Computed values

Q: What does r2SCAN meta-GGA give for delafossite YbAgO2 (300 K)?
A: The force from third-order IFCs as % of that from second-order IFCs at classical thermal displacements is 20, the % of heat-carrying phonon scattering from 4ph processes is 29 and the percentage of κ_lat carried by phonon coherences is 0.00.

Q: What does r2SCAN meta-GGA give for TiRuRhAl in F-43m (300 K)?
A: The force from third-order IFCs as % of that from second-order IFCs at classical thermal displacements is 10, the % of heat-carrying phonon scattering from 4ph processes is 4 and the percentage of κ_lat carried by phonon coherences is 0.00.

Q: What does r2SCAN meta-GGA give for Dy3WO6(BO3) in P6_3 (300 K)?
A: The force from third-order IFCs as % of that from second-order IFCs at classical thermal displacements is 14, the % of heat-carrying phonon scattering from 4ph processes is 6 and the percentage of κ_lat carried by phonon coherences is 16.

Q: What does r²SCAN+rVV10 give for AcBrClF in R3m (300 K)?
A: The force from third-order IFCs as % of that from second-order IFCs at classical thermal displacements is 18, the % of heat-carrying phonon scattering from 4ph processes is 14 and the percentage of κ_lat carried by phonon coherences is 2.

Q: What does r2SCAN meta-GGA give for SrCa4(PO4)3F in P6_3 (600 K)?
A: The force from third-order IFCs as % of that from second-order IFCs at classical thermal displacements is 19, the % of heat-carrying phonon scattering from 4ph processes is 34 and the percentage of κ_lat carried by phonon coherences is 72.

Q: What does r²SCAN+rVV10 give for NaSnN in P6_3mc (600 K)?
A: The force from third-order IFCs as % of that from second-order IFCs at classical thermal displacements is 27, the % of heat-carrying phonon scattering from 4ph processes is 21 and the percentage of κ_lat carried by phonon coherences is 2.

Q: What does r²SCAN+rVV10 give for Mn2PtS6 in C2/m (300 K)?
A: The force from third-order IFCs as % of that from second-order IFCs at classical thermal displacements is 16, the % of heat-carrying phonon scattering from 4ph processes is 6 and the percentage of κ_lat carried by phonon coherences is 0.00.

Task: estimate the r²SCAN+rVV10 result for CrS2 in R3m (600 K).
Answer: force from third-order IFCs as % of that from second-order IFCs at classical thermal displacements 21, % of heat-carrying phonon scattering from 4ph processes 7 and percentage of κ_lat carried by phonon coherences 0.00

Q: What does r²SCAN+rVV10 give for Mg2In2Se4S in P-3m1 (300 K)?
A: The force from third-order IFCs as % of that from second-order IFCs at classical thermal displacements is 21, the % of heat-carrying phonon scattering from 4ph processes is 17 and the percentage of κ_lat carried by phonon coherences is 6.

Task: estimate the r2SCAN meta-GGA result for ilmenite-type ZnTiO3 in R-3 (300 K).
Answer: force from third-order IFCs as % of that from second-order IFCs at classical thermal displacements 15, % of heat-carrying phonon scattering from 4ph processes 13 and percentage of κ_lat carried by phonon coherences 9

Q: What does r2SCAN meta-GGA give for Cu4FeGe2S7 in C2 (300 K)?
A: The force from third-order IFCs as % of that from second-order IFCs at classical thermal displacements is 21 and the % of heat-carrying phonon scattering from 4ph processes is 12.

Q: What does r²SCAN+rVV10 give for Al2BiAs in I-42d (600 K)?
A: The force from third-order IFCs as % of that from second-order IFCs at classical thermal displacements is 24, the % of heat-carrying phonon scattering from 4ph processes is 18 and the percentage of κ_lat carried by phonon coherences is 1.